DFT results

We ran revPBE on HfCrC (P3m1) (remark: another spin order may be lower) and found that its net magnetic moment is 0.98 μB/formula unit.
We ran r2SCAN+rVV10 on Cs2CoCrS4 (Fddd) and found that its total magnetic moment is 1.00 μB per formula unit.